Ba2ZnSc(BO3)3 in P-1
functional: r²SCAN
⟨V_Bader⟩(Ba): 23.8 Å³
⟨V_Bader⟩(Zn): 11.4 Å³
⟨V_Bader⟩(Sc): 8.4 Å³
⟨V_Bader⟩(B): 1.6 Å³
⟨V_Bader⟩(O): 15.1 Å³

BaIn2Te2Se2 in Cccm, #66
functional: r²SCAN+rVV10
r.m.s. amplitude of vibration of barium parallel to the a axis at 298 K: 0.149 Å
b-axis RMS displacement of Ba at 298 K: 0.111 Å
rms vibrational amplitude of barium in the c direction at 298 K: 0.128 Å
r.m.s. amplitude of vibration of indium parallel to the a axis at 298 K: 0.101 Å
b-axis RMS displacement of In at 298 K: 0.143 Å
rms vibrational amplitude of indium in the c direction at 298 K: 0.138 Å

tin diselenide (SnSe2) in Fd-3m, #227, evaluated at temperature T = 600 K
functional: r²SCAN+rVV10
frequency ω at which the normalized cumulative κ_L of 100 nm grains reaches 50%: 41 1/cm
frequency ω at which the normalized cumulative κ_L of 100 nm grains reaches 90%: 134 1/cm

MgCdSTe in P3m1, #156, ε = +1% along [0001], all other strain components zero
functional: HSE06
lowest zone-centre optic mode frequency (negative when imaginary): 43.89 1/cm

YAsO3 in R3m
functional: r²SCAN
vibrational contribution to the free energy at 50 K: 62 meV atom⁻¹
vibrational contribution to the free energy at 100 K: 59 meV atom⁻¹
vibrational contribution to the free energy at 200 K: 47 meV atom⁻¹
vibrational contribution to the free energy at 298 K: 28 meV atom⁻¹
vibrational contribution to the free energy at 600 K: -69 meV atom⁻¹
vibrational contribution to the free energy at 1000 K: -254 meV atom⁻¹

Mg2HfFe9 in R-3m, #166
functional: r²SCAN + spin-orbit coupling
MCA constant: -1.81 MJ/m³
magnetic anisotropy energy (MAE): -0.21 meV per magnetic atom
spin contribution to the magnetization: 1.48 T

C10H8N14Zn(1-10) surface in P-1, #2, outermost layer N, subsurface half a plane of H, N (out of CN), CH (out of ZnC2H2N3), N, 2 C (out of C2N), N, N (out of C2N), C, H, ZnCHN3 (out of ZnC2H2N3), H, N, C (out of CN), half a plane of H, HN4, C, C and CH, from the bulk band edges
functional: HSE06
surface EA: 2.35 eV

YMg9Cu2 in I41/amd, #141
functional: r²SCAN
worst-axis resistivity scaling figure of merit ρ_0 × λ: 29.7 ×10⁻¹⁶ Ω m²

BaRu2Sb2 in I4/mmm, #139
functional: r²SCAN+rVV10
magnitude of C_Q(Ru): 9.00 MHz
highest NQR transition frequency for Ru: 2.70 MHz
V_zz at the Sb nucleus: 10.3 ×10²¹ V/m²
asymmetry parameter η of the Sb EFG tensor: 0.00
magnitude of C_Q(Sb): 136 MHz
highest NQR transition frequency for Sb: 40.7 MHz

Lu3RuO7 in Amm2, #38
functional: HSE06
high-frequency relative permittivity: 5.17
refractive index n: 2.27
birefringence: 0.021
optical reflectivity at photon energies below E_g: 0.151
optical polarizability: 18.7 Å³ per formula unit

TaNiCo4 in F-43m, #216
functional: PBEsol
lowest zone-centre optic mode frequency (negative when imaginary): 85.33 1/cm

Ba2MgAu4In3 in P-4m2, #115
functional: r²SCAN
worst-axis resistivity scaling figure of merit ρ_0 × λ: 20.2 ×10⁻¹⁶ Ω m²

PKU-5 (Al4B6O15), B vacancy, site 9b at 0.18 0.04 0.31, in the growth that favours it most
functional: r²SCAN with HSE06 band edges
defect formation energy ΔH_D,q (q = +2, E_F = E_V): 2.77 eV
defect formation energy ΔH_D,q (q = +1, E_F = E_V): 3.19 eV
defect formation energy ΔH_D,q (q = 0, E_F = E_V): 5.40 eV
defect formation energy ΔH_D,q (q = -1, E_F = E_V): 7.92 eV
defect formation energy ΔH_D,q (q = -2, E_F = E_V): 11.48 eV
defect formation energy ΔH_D,q (q = -3, E_F = E_V): 16.02 eV

PdIn5 in Pmma
functional: r²SCAN
worst-axis resistivity scaling figure of merit ρ_0 × λ: 20.7 ×10⁻¹⁶ Ω m²

BaAuIn5 in P4/mmm, #123
functional: r²SCAN
⟨V_Bader⟩(Ba): 25.7 Å³
⟨V_Bader⟩(Au): 27.1 Å³
⟨V_Bader⟩(In): 27.9 Å³

Na2Ta4O11 in R-3c
functional: revPBE+D3
formation energy: -2.66 eV per atom